First-principles data

PBEsol predicts that Ca₃MgPNI₂ (Pm, monoclinic) has a mean electron effective mass of 0.48 electron masses.
r2SCAN predicts that amorphous Fe-B-Nb (22 at.% B and 8 at.% Nb, balance Fe) (remark: a learned potential made the glass) has a harmonic heat capacity (100 K) of 0.221 J/(g K), a harmonic heat capacity (150 K) of 0.317 J/(g K), a harmonic heat capacity (200 K) of 0.375 J/(g K), a harmonic heat capacity (250 K) of 0.412 J/(g K), a harmonic heat capacity (300 K) of 0.436 J/(g K) and a harmonic heat capacity (400 K) of 0.465 J/(g K).